First-principles data

compound, space group, case, functional, remark, result, measured
YAlO3, Ia-3, -, HSE06 hybrid DFT, -, computed direct band gap 6.17 eV, -
MnTa4S8, P63/mmc, -, r2SCAN meta-GGA, -, N(EF) including spin-orbit coupling 0.33 per eV per atom; cohesive energy including spin-orbit coupling 5.63 eV/atom, -
Ca2Pt6ZnB, R-3m, -, r2SCAN meta-GGA, -, DOS at EF 0.32 per eV per atom, -
cubic LaAlO3, Pm-3m, -, HSE06 hybrid DFT, -, smallest HSE06 direct gap between the first and second conduction bands near the band edge (up to 5 eV) 0.00 eV, -
copper monoxide, C2/c, -, r2SCAN+U, -, largest local moment 0.64 μ_B; energy advantage of parallel spin alignment over the best alternative arrangement -68.6 meV per magnetic atom, "CuO (monoclinic, C2/c): ordered moment = 0.6 μB (for Cu)"
ScHfCoZn, P4mm, -, r2SCAN meta-GGA, -, a 3.229 Å; unit-cell edge length c 6.536 Å; ρ_calc 8.474 g cm⁻³; average distance from each atom to its closest neighbor 2.767 Å; smallest interatomic separation 2.697 Å, -
KZnInSe₃, P2₁/m, -, r2SCAN+rVV10, -, enthalpy of formation -0.96 eV/atom, -
magnesium telluride, F4̄3m, Fe_Mg center, HSE06 hybrid DFT, -, transition level ε(+/0) measured from the VBM 0.35 eV; donor ionization energy (+/0) 2.98 eV; acceptor ionization energy (0/-) 2.79 eV; transition level ε(0/-) measured down from the CBM 0.54 eV, -
C₆H₁₀N₂S₂, C2/c, -, r2SCAN+rVV10, -, energy above hull (E_hull) 181 meV per atom; cohesive energy (E_coh) 4.33 eV/atom; ρ_calc 1.50 g cm⁻³, -
Pd₈CuAg₂, C2/m, -, r2SCAN meta-GGA, -, enthalpy of formation -0.03 eV/atom, -
ordered MgGe₀.₅Si₀.₅N₂, Pmn2₁, -, r2SCAN meta-GGA, -, 11 component of the elastic stiffness tensor in Voigt notation 369 GPa; 12 component of the elastic stiffness tensor in Voigt notation 89.8 GPa; 13 component of the elastic stiffness tensor in Voigt notation 71.9 GPa; 22 component of the elastic stiffness tensor in Voigt notation 327 GPa; 23 component of the elastic stiffness tensor in Voigt notation 113 GPa; 33 component of the elastic stiffness tensor in Voigt notation 322 GPa, -
wadeite-type Rb₂TiSi₃O₉, -, -, r2SCAN meta-GGA, -, electron DOS mass mde 15 m_0; effective density of states at the conduction band edge at 300 K 1.4e+21 cm^-3; CB1–CB2 separation 0.00 eV; valence-band hole effective mass 4.4 m_0; mdh* 9.1 m_0; effective density of states in the valence band at 300 K 6.9e+20 cm^-3, -
RbMnRuAs2, I-4m2, -, r2SCAN meta-GGA, -, average QTAIM charge of Rb 0.77 e; average QTAIM charge of Mn 0.76 e; average QTAIM charge of Ru -0.18 e; average QTAIM charge of As -0.68 e, -
barium pyroarsenate, Imma, -, r2SCAN meta-GGA, without LO-TO splitting, maximum zone-center phonon frequency (no LO-TO splitting) 811 cm^-1, -
xenotime-type scandium(III) phosphate, -, S_O center, DD-RSH-CAM, -, transition level ε(4+/2+) measured from the VBM 1.60 eV; transition level ε(4+/2+) measured down from the CBM 7.27 eV; transition level ε(2+/0) measured from the VBM 2.83 eV; transition level ε(2+/0) measured down from the CBM 6.05 eV, -
Ba₂BiAlTe₃Se₂, Pnma, -, r2SCAN meta-GGA, -, modulus of elasticity in shear 14 GPa; E 36 GPa, -
ordered Hg₀.₅Cd₀.₅Se, Pmn2₁, "Cd/Hg site exchange, charge: 0", r2SCAN+rVV10, -, energy cost of swapping two nearby atoms 0.01 eV, -
Y₂TaPt₄Si₃, P4̄m2, -, r2SCAN meta-GGA, -, unscreened Drude plasma energy 2.78 eV; minimum unscreened plasma energy over polarizations 2.03 eV; lowest plasmon energy 17.40 eV; solar absorptance αs (opaque) 53 %; daylight transmission at 10 nm thickness 33 %; hyperbolic spectral bandwidth Δ(ħω) 0.00 eV, -
La3YAl8, P3m1, -, r2SCAN meta-GGA, -, interband ε2 at 3 eV 16; interband ε2 at 5 eV 7.9, -
TaB(010) grown on WC(101̄0), -, -, r2SCAN+rVV10, -, work of interfacial separation 5.83 J/m²; shortest nearest-neighbor distance across the interface 2.02 Å; contact potential difference Φ(film) − Φ(substrate) -1.03 eV, -
NiHg, Pm3̄m, -, r2SCAN meta-GGA, -, interband ε2 at 0.5 eV 25; interband ε2 at 0.75 eV 20; interband ε2 at 1 eV 20; interband ε2 at 1.25 eV 15; interband ε2 at 1.5 eV 15; interband ε2 at 2 eV 8.6, -
LaNi₆In₆, Immm, -, r2SCAN meta-GGA, -, La 5d partial density of states at the Fermi level per eV per La atom 0.81; La 4f partial density of states at the Fermi level per eV per La atom 0.079; Ni 3d partial density of states at the Fermi level per eV per Ni atom 0.63; In 5s partial density of states at the Fermi level per eV per In atom 0.041; In 5p partial density of states at the Fermi level per eV per In atom 0.40, -
rhombohedral cesium trichlorogermanate, R3m, -, r2SCAN and r2SCAN+rVV10, -, refractive index n⊥ for polarisation normal to c 1.996; refractive index nc (E ∥ c) 1.947, -
Sr2TiO3F2, P4/nmm, -, r2SCAN meta-GGA, -, hole eff. mass (directional harmonic avg.) 1.465 m_0, -
HfGeN₂O, I4mm, -, MACE-MPA-0 (machine-learned potential), without LO-TO splitting, maximum zone-center phonon frequency (no LO-TO splitting) 801 cm^-1, -
Tl₂CoGeO₆, R3, -, r2SCAN+U, -, energy separation to the next valence band of the same spin 0.10 eV, -
GeClI, Pnma, -, HSE06 hybrid DFT, -, "computed direct gap Eg,dir 3.243 eV", -
Rb₂Sn(IO₃)₆, R3̄, evaluated at temperature T = 600 K, r2SCAN meta-GGA, -, third-order anharmonic force in classically sampled thermal configurations as a percent of the harmonic force 23; percent of heat-carrying phonon scattering due to four-phonon processes 21; percentage of lattice thermal conductivity from wave-like tunnelling 52, -
F-43m InP(110) on P-4m2 InGaP2(100) [zincblende (110)], -, -, r2SCAN+rVV10, -, work of separation (WoS) 1.83 J/m²; distance between the closest film and substrate atoms 2.36 Å; potential step due to the interface dipole -0.25 eV, -
inverse Heusler Fe₂CoSi, F4̄3m, -, r2SCAN meta-GGA, -, ρ_calc 7.65 g cm⁻³; signed distance to the hull of all other phases (positive above) 13 meV per atom; cohesive energy (E_coh) 5.00 eV/atom; density of states at the Fermi level 0.56 per eV per atom, -
BaAg9Zn3, C2/m, -, r2SCAN meta-GGA, -, L* value 91; color coordinate a* 0.00; color parameter b* 4; metric chroma C*ab 4, -
SrF₂(111) grown on SrS(100), -, -, r2SCAN+rVV10, -, work of interfacial separation 0.456 J/m²; shortest nearest-neighbor distance across the interface 2.46 Å; interfacial dipole shift -0.317 eV, -